First-principles data

At the r²SCAN level, A15 Mo3Pt in Pm-3n shows a modulus of rigidity (G) of 90 GPa and an E-modulus of 244 GPa.